| crystal | space group | functional | lowest bright exciton energy [eV] |
|---|---|---|---|
| NiCdF6 | R-3 | HSE06+BSE | 2.987 |